Calculated properties

Within DFT (r2SCAN), the (P$_{N}$ + Sc$_{Ga}$) complex in α-gallium nitride is found to have a metastable (4+/3+) CTL above the VBM of -0.65 eV.

Within DFT (r2SCAN), the (O$_{As}$ + Si$_{Ga}$) complex in zinc-blende gallium arsenide [F$\bar{4}$3m] is found to have a metastable (2+/+) CTL above the VBM of 0.58 eV and a metastable (+/0) CTL above the VBM of 0.14 eV.

The (F$_{O}$ + V$_{N}$) complex in disilicon dinitride oxide [Cmc2$_{1}$] was studied in PBE0 (remark: F_O–v_N(0) can rearrange into a lower defect; F_O–v_N can rearrange into a lower defect), where its metastable (+/0) CTL above the VBM equals 2.52 eV.

The (H$_{i}$ + O$_{i}$) complex in beta-silicon nitride was studied in DFT (r2SCAN) (remark: the host may rearrange around H_i–O_i(-1)), where its metastable (0/−) CTL above the VBM equals 0.73 eV.

Within hybrid DFT (HSE06), the (Si$_{B}$ + H$_{i}$) complex in boron nitride [F$\bar{4}$3m] is found to have a metastable (2+/+) CTL above the VBM of 3.01 eV, a metastable (2+/+) CTL below the CBM of 2.78 eV, a metastable (+/0) CTL above the VBM of 1.94 eV and a metastable (+/0) CTL below the CBM of 3.85 eV.

The (Bi$_{Si}$ + Si$_{i}$) complex in c-silicon was studied in DFT (r2SCAN), where its metastable (3+/2+) CTL above the VBM equals 0.08 eV and its metastable (2+/+) CTL above the VBM equals 0.19 eV.

Mg on Zn's site next to N on O's site in InGaZnO4 [P2/m] (an ordered alloy) was studied in DFT (r2SCAN), where its metastable (3+/2+) CTL above the VBM equals -0.12 eV.

The (Al$_{Hf}$ + Ga$_{Hf}$) complex in HZO [Pc] (chemically ordered alloy) was studied in hybrid DFT (HSE06), where its metastable (−/2−) CTL above the VBM equals 1.41 eV, its metastable (−/2−) CTL below the CBM equals 4.17 eV, its metastable (2−/3−) CTL above the VBM equals 5.58 eV and its metastable (2−/3−) CTL below the CBM equals 0.00 eV.

The (S$_{O}$ + V$_{Ga}$) complex in beta-gallium(III) oxide was studied in DFT (r2SCAN) (remark: S_O–v_Ga(+5) may not be converged; S_O–v_Ga can rearrange into a lower defect), where its metastable (5+/4+) CTL above the VBM equals 0.77 eV.

The (N$_{O}$ + Y$_{Zr}$) complex in zirconium silicate [I4$_{1}$/amd] was studied in DFT (r2SCAN), where its metastable (3+/2+) CTL above the VBM equals 0.57 eV.

The (Si$_{Al}$ + N$_{i}$) complex in wurtzite aluminum nitride was studied in hybrid DFT (HSE06), where its metastable (0/−) CTL above the VBM equals 5.41 eV and its metastable (0/−) CTL below the CBM equals 0.19 eV.

The (Si$_{Al}$ + Si$_{Al}$) complex in zinc-blende aluminum arsenide [F$\bar{4}$3m] was studied in DFT (r2SCAN), where its metastable (2+/+) CTL above the VBM equals 1.47 eV and its metastable (+/0) CTL above the VBM equals 1.48 eV.